Calculated properties

Within r2SCAN meta-GGA, Ca1 Mn1 S4 Si1 in I222, no. 23 is found to have a formation energy of -1.31 eV per atom.
La2 Na1 S1 Se3 Tl1 in C2/m, no. 12 (C2/m-ordered, unlike-pair fraction 50%) was studied in HSE06 hybrid DFT, where its formation energy equals -1.79 eV per atom.